Simulation summary

ScAg2Zn (space group P4mm), (110) surface, 4.7 Å film; PBEsol; WF: 4.00 eV
Ca2 Ir2 Mn1 (space group C2/c); r²SCAN; mean Bader basin volume V$_{Bader}$ of Ca: 13.8 Å3; mean Bader basin volume V$_{Bader}$ of Mn: 17.0 Å3; mean Bader basin volume V$_{Bader}$ of Ir: 29.8 Å3
SmRuGe (space group Pnma); r²SCAN; unsigned quadrupole coupling constant (QCC) of Ge: 26.2 MHz; highest zero-field quadrupole resonance frequency of the Ge nuclei: 4.20 MHz
Ra3CdNb2O9 (space group P-3m1); r²SCAN; NN Nb–O separation: 1.92 angstrom; NN Cd–O separation: 2.29 angstrom; NN Ra–O separation: 2.95 angstrom
Al1 Co1 La2 O6 (space group R-3); r2SCAN+U; averaged LO-phonon energy E$_{LO}$: 64 meV
Al1 Rh6 Zr1 (space group P4/mmm); PBEsol; electronic DOS in a window of about ±0.4 eV centered on the Fermi energy: 0.874 states/eV per atom
Co1 O8 P2 Sr1 (space group P-1); r2SCAN+U; Néel temperature T$_{N}$: 4.8 K; molecular-field ordering temperature: 34 K; Weiss temperature θ$_{W}$: -34 K; width of the magnon spectrum: 4.5 meV; spin-wave velocity v$_{sw}$ (maximum): 2.5 km/s
LaAlO$_{3}$ (LAO) (space group Imma); PET-OMat-S (machine-learned potential); min. optical phonon freq. at Γ (imag. as negative): 32.01 cm^-1
Ce1 Rb2 Se4 Th1 (space group P2/m); r2SCAN+rVV10; magnetization M: 0.00 μB per atom
ZrP$_{2}$ (zirconium diphosphide) (space group Pnma); r2SCAN+SOC (remark: The undoped crystal's own electrons and holes change the coefficient by 10 μV/K or more up to 10²¹ per cm³ at 300 K, up to 10²¹ at 600 K and up to 10²¹ at 900 K, and the second set's often at heavier doping and lower temperature too. Those values, of which some even have their sign reversed, hang on the overlap, and on giving electrons and holes the same relaxation time. r2SCAN can close a real gap. HSE06 gives these bands no gap); undoped Seebeck coefficient at 600 K in the density-of-states scattering model: 9 μV/K; undoped Seebeck coefficient at 900 K in the density-of-states scattering model: 12 μV/K
Mo2W5 (space group R-3m), on the lattice of Ti2W5; HSE06; computed energy band gap: 0.00 eV
In$_{2}$Se$_{3}$ (indium(III) selenide) (space group Cm), spin-restricted; r2SCAN+rVV10; theoretical density: 5.61 g/cm3; energy of cohesion: 3.32 eV per atom; vs experiment: In2Se3 (orthorhombic): density = 5.67 g/cm³; In2Se3 (phase not stated): cohesive energy = 3.05 eV per atom (heats of formation)